r2SCAN+rVV10 predicts that Bi3AsSe3 (space group P21/m) has an energy above the ground-state hull of 59 meV atom⁻¹, an E_coh of 2.95 eV atom⁻¹, a ρ_calc of 7.49 g/cm3 and a heat of formation with spin-orbit effects included of -0.173 eV atom⁻¹.
r2SCAN+rVV10 gives Cs₃ThPu₂Se₆ (space group C2/m) a resistivity × MFP, worst axis of 490 ×10⁻¹⁶ Ω m² and a spin polarisation of the current of 100 %.